First-principles data

At the r²SCAN level, orthorhombic CsMnAsO4 (Pnma, orthorhombic) shows a net magnetic moment of 0.00 μB per formula unit.
At the GGA-PBE level, WVO4 (Cmmm) shows a net magnetic moment of 2.12 μB per formula unit.
At the r2SCAN+U level, monoclinic NiP2TeO8 (P21/m, monoclinic) shows a net magnetic moment of 0.00 μB per formula unit.
At the BLYP level, monoclinic MnCoFe2Ni2 (P2/m, monoclinic) (remark: another spin order may be lower) shows a net magnetic moment of 7.01 μB per formula unit.
According to r²SCAN, monoclinic Sc3Hf2N4 (C2/m, monoclinic) has a net magnetic moment of 0.00 μB per formula unit.
According to r²SCAN, rhombohedral Mn6Ru6Ga3Ge (R-3m, rhombohedral) has a net magnetic moment of 0.00 μB per formula unit.
According to GGA-PBE, TlF (I213) has a net magnetic moment of 0.00 μB per formula unit.
According to HSEsol, hexagonal LiBaSb (P-62m, hexagonal) has a net magnetic moment of 0.00 μB per formula unit.
According to r²SCAN, rhombohedral Ba7GdAlZrTi6O24 (R3m, rhombohedral) (remark: the magnetic order is undecided) has a net magnetic moment of 7.00 μB per formula unit.
According to r²SCAN, orthorhombic Zr3O (Pmma, orthorhombic) has a net magnetic moment of 0.00 μB per formula unit.
According to rSCAN, rhombohedral VCrF6 (R-3, rhombohedral) has a net magnetic moment of 5.00 μB per formula unit.
At the r²SCAN level, hexagonal Sc4NiAu3Pb4 (P63mc, hexagonal) shows a net magnetic moment of 0.00 μB per formula unit.
At the HSE06 level, tetragonal AgFeSb (P4/nmm, tetragonal) (remark: another spin order may be lower) shows a net magnetic moment of 2.84 μB per formula unit.
According to r2SCAN+rVV10, tetragonal Sc2Co (I4/mcm, tetragonal) (remark: in its own antiferromagnetic order) has a net magnetic moment of 0.00 μB per formula unit.
At the r2SCANh level, GaB15As8P8 (C2) shows a net magnetic moment of 0.00 μB per formula unit.
At the r²SCAN level, tetragonal SrSc4Ru4 (P4/nmm, tetragonal) shows a net magnetic moment of 0.00 μB per formula unit.
At the r²SCAN level, tetragonal YbFeRhGe2 (I-4m2, tetragonal) shows a net magnetic moment of 0.00 μB per formula unit.
According to r²SCAN, monoclinic Sc4Fe2AlSi3 (P21/m, monoclinic) has a net magnetic moment of 0.00 μB per formula unit.
At the HSE06 level, Sr3TaAs3O (Pnma) shows a net magnetic moment of 0.00 μB per formula unit.
At the GGA-PBEsol level, rhombohedral CrFeCo6Si8 (R3, rhombohedral) (remark: another spin order may be lower) shows a net magnetic moment of 1.92 μB per formula unit.
At the GGA-PBEsol level, hexagonal LaPdAs (P63/mmc, hexagonal) shows a net magnetic moment of 0.00 μB per formula unit.
At the rSCAN level, Ni2SiO4 spinel (remark: other calculations of this phase find no net moment) shows a net magnetic moment of 4.00 μB per formula unit.
At the r2SCAN+rVV10 level, cubic HgBe3Te4 (P-43m, cubic) shows a net magnetic moment of 0.00 μB per formula unit.
According to GGA-PBE, monoclinic LaHfBO5 (C2, monoclinic) has a net magnetic moment of 0.00 μB per formula unit.
According to HSE06, AgAsS (Pnma) has a net magnetic moment of 0.00 μB per formula unit.
At the r²SCAN level, Cu3Sn4 (R-3m) shows a net magnetic moment of 0.00 μB per formula unit.
According to r²SCAN, rhombohedral Na2Mn3Cl8 (R-3m, rhombohedral) has a net magnetic moment of 5.00 μB per formula unit.
At the GGA-PBEsol level, hexagonal Ti3Cu2In3 (P-62m, hexagonal) shows a net magnetic moment of 0.08 μB per formula unit.
At the GGA-PBEsol level, monoclinic CdMnSeTe (Cm, monoclinic) shows a net magnetic moment of 0.00 μB per formula unit.
According to r2SCAN+rVV10, Tl2Pb2Se3 (R-3m) has a net magnetic moment of 0.00 μB per formula unit.
At the WC level, cubic HfMnAuRh (F-43m, cubic) (remark: another spin order may be lower) shows a net magnetic moment of 4.36 μB per formula unit.
At the GGA-PBE level, tetragonal CePrH6 (P4/mmm, tetragonal) (remark: another spin order may be lower) shows a net magnetic moment of 3.04 μB per formula unit.